DFT results

Calculations on Ag2AuPSe4 (space group I-4, No. 82) with r2SCAN+rVV10 yield a volume of 24.5 Å³/atom. Calculations on Zn(N3)2 (space group P21/c, No. 14) with r2SCAN+rVV10 yield a field gradient Vzz (Zn) of 3.59 ×10²¹ V/m², a field gradient's asymmetry (Zn) of 0.56, a quadrupole coupling size (Zn) of 10.6 MHz and a highest NQR line (Zn) of 3.01 MHz.